orthorhombic Sr2Au3P (Fmmm)
functional: DFT (r2SCAN)
energy of formation: -0.88 eV/atom

monoclinic KLiMn2Si4O12 (C2/m)
functional: r2SCAN+U
bulk modulus: 77 GPa

hexagonal LaNb6Sn6 (P6/mmm)
functional: DFT (r2SCAN)
bulk modulus: 125 GPa

Nb2RuB2 (P4/mnc)
functional: DFT-PBEsol
net moment: 0.00 μB/atom

GeSbS (Pnna)
functional: r2SCAN+rVV10
band centre from the valence band top (filled shells, Sb 5p): -2.15 eV
electrons per atom (filled shells, S 3p): 4.5
band centre from the valence band top (filled shells, S 3p): -2.64 eV

Ca(NH3)2Cl2 (Imma)
functional: r2SCAN+rVV10
electron density of states mass: 0.45 m_e
effective density of conduction states at 300 K: 7.7e+18 per cm³
distance to the next conduction band: 0.39 eV
hole mass: 1.7 m_e
hole density of states mass: 2.0 m_e
effective density of valence states at 300 K: 7.2e+19 per cm³

orthorhombic Sr3InP3 (Pnma)
functional: r2SCAN + SOC
remark: The undoped crystal's own electrons and holes change the coefficient by 10 μV/K or more up to 10¹⁸ per cm³ at 900 K, and the second set's often at heavier doping and lower temperature too. Those values hang on the gap, and on giving electrons and holes the same relaxation time. r2SCAN usually makes a gap too narrow. HSE06 gives these bands a gap of 1.42 eV
undoped carriers of each sign (600 K): 1.5e+15 per cm³
undoped carriers of each sign (900 K): 1.1e+17 per cm³

orthorhombic TiVCr (Imma)
functional: DFT (r2SCAN)
plasma frequency: 3.90 eV
rms Fermi velocity: 2.45 ×10⁵ m/s
resistivity times mean free path: 8.78 ×10⁻¹⁶ Ω m²
lowest plasma frequency: 3.49 eV
highest plasma frequency: 4.30 eV
resistivity times mean free path along best axis: 7.59 ×10⁻¹⁶ Ω m²

orthorhombic MnFeCo2Ni (Fmm2), -2.4% equibiaxial strain in (001)
functional: vdW-DF2
net moment: 1.28 μB/atom

orthorhombic Gd2O2(CO3) (Ama2)
functional: DFT (r2SCAN)
mean Bader basin volume (Gd): 14.5 Å³
mean Bader basin volume (C): 3.3 Å³
mean Bader basin volume (O): 13.8 Å³

triclinic LiMn2SnO6 (P1)
functional: r2SCAN+U shifted to the HSE06 gap
refractive index at long wavelengths: 2.47
electronic permittivity: 6.09
refractive index at 589 nm: 2.82
birefringence at long wavelengths: 0.072
birefringence at 589 nm: 0.616
onset of direct absorption at 1 per μm: 1.62 eV

monoclinic GaAl3N4 (Pm), substitutional holmium on the gallium site
functional: r2SCAN with HSE06 band edges
emission width at 300 K (electron capture at charge +1): 0.50 eV

a-Ge26Si7P14Te53
functional: r2SCAN+rVV10
remark: a learned potential made the glass
harmonic heat capacity (100 K): 0.189 J/(g K)
harmonic heat capacity (150 K): 0.221 J/(g K)
harmonic heat capacity (200 K): 0.237 J/(g K)
harmonic heat capacity (250 K): 0.247 J/(g K)
harmonic heat capacity (300 K): 0.253 J/(g K)
harmonic heat capacity (400 K): 0.259 J/(g K)

rhombohedral CoZnSn2O6 (R3)
functional: hybrid DFT (HSE06)
lowest optical phonon at the zone centre (negative if imaginary): 123.0 cm⁻¹

orthorhombic K3Pd2O4 (Cmcm)
functional: DFT (r2SCAN)
shear modulus: 17 GPa
Young's modulus: 45 GPa

(114)-oriented orthorhombic La3Pd4Ge4 surface (Immm), outermost layer Ge, subsurface Ge and LaPd
functional: DFT (r2SCAN)
outer atoms move out from slab middle (Ge): -0.17 Å

monoclinic Sr2Pd3Ge2 (C2/m)
functional: DFT (r2SCAN)
elastic constant (C11): 107 GPa
elastic constant (C12): 42.3 GPa
elastic constant (C13): 32.0 GPa
elastic constant (C22): 115 GPa
elastic constant (C23): 42.0 GPa
elastic constant (C33): 131 GPa

rhombohedral ScAl3 (R-3m)
functional: DFT (r2SCAN)
colour CIELAB (L*): 82
colour CIELAB (a*): -1
colour CIELAB (b*): 1
colour CIELAB (C*): 1

Co4AsP3 (Pm)
functional: DFT (r2SCAN)
elastic constant (C44): 99.4 GPa
elastic constant (C55): 129 GPa
elastic constant (C66): 119 GPa
elastic constant (C15): -5.9 GPa
elastic constant (C25): -1.7 GPa
elastic constant (C35): 15.6 GPa

rhombohedral AuBiS2 (R-3m)
functional: WC
mean electron mass: 0.23 m_e

tetragonal Ca4SbAsO (I4mm)
functional: DFT (r2SCAN)
largest longitudinal e: 0.88 C/m²
largest longitudinal d: 11.4 pC/N
largest shear d: 10.6 pC/N
size of hydrostatic d: 6.6 pC/N
largest longitudinal g: 78.3 mV m/N
largest thickness coupling k2: 6.0 %

Fm-3m CaO(100) on Pnnm RuSb2(101)
functional: r2SCAN+rVV10
work of separation: 0.777 J/m²
shortest distance across: 2.24 Å
interface dipole: -2.05 eV

rhombohedral LaBr2 (R3m), (0001) biaxial strain, ε∥ = +2.4%, ε⊥ = 0
functional: HSE06+D3(BJ)
lowest optical phonon at the zone centre (negative if imaginary): -100.5 cm⁻¹

Au6ZnAl (P-6m2)
functional: DFT (r2SCAN)
energy of formation: -0.16 eV/atom